* Bi4SnCd3Cu4 in P-43m, No. 215: r²SCAN V/N 23.0 A^3/atom
* Sn3PdSr3 in C2/m, No. 12: r²SCAN EFG V_zz (Pd) 5.88 ×10²¹ V/m², EFG asymmetry parameter η at the Pd site 0.20, magnitude of the Pd quadrupole coupling constant 93.8 MHz, Pd NQR frequency ν_NQR (highest line) 27.9 MHz
* C12H9ClN4OS in P-1, No. 2: r2SCAN+SOC r2SCAN E_g w/ SOC 2.21 eV
* YPu3N4 in Cmmm: HSE theoretical band gap 0.00 eV
* Au2Ir3La6 in C2/m, No. 12, (001) face, terminated by 2 Au over 3 La: r²SCAN electron work function 3.85 eV
* InICl2 in C2/m, No. 12: r2SCAN+rVV10 V/N 30.7 A^3/atom
* sulvanite-type VCu3Se4, (111) face, terminated by 3 Cu over Se, from the bulk band edges: HSE VBM depth below vacuum 6.46 eV
* ZnAuCoNb in P4mm, No. 99: r²SCAN optical dielectric constant (real part, 633 nm) -2.6, imaginary part of the dielectric function at 633 nm 20
* ScTiB2O6 in P2_1/c, No. 14: HSE formation enthalpy -3.00 eV/atom
* C12H10Br4 in P-1: r2SCAN+rVV10 hole effective mass along the a axis 1.5 m0, effective mass of holes at an angle of 13° to [01−1] 12 m0
* NbNaO3 in R3c, No. 161, element: Li: r²SCAN mean binding energy of lithium atoms in the host's interstices 0.27 eV, average Li insertion potential vs. Li metal 0.27 V, volume expansion upon Li insertion 80.2 %, number of Li atoms inserted per formula unit 3, decomposition energy after filling with lithium (negative if stable) 233 meV per atom
* Pb3La4GeO4 in I4mm, No. 107: GGA-PBEsol lowest optical-branch frequency at the BZ center (negative for an imaginary mode) 32.17 cm⁻¹